DFT results

With LDA, we obtain for monoclinic Ge₃O₈W (C2, No. 5) a unit cell volume (Z = 2) of 336.9 Å³.
Calculations on NbPd14In (P4/mmm) with r²SCAN yield a unit cell volume (16 atoms) of 244.6 Å³.
With r²SCAN+rVV10, we obtain for monoclinic As₂GeSr₂ (P2₁/c, No. 14) a unit cell volume (Z = 4) of 548.4 Å³ and a volume per atom of 27.42 Å³.
Calculations on rhombohedral Al₄Rh₂Ru (R3m, No. 160) with PBEsol yield a unit cell volume (hexagonal axes) of 301.0 Å³, a number of atoms in the cell of 21 and a volume per atom of 14.33 Å³.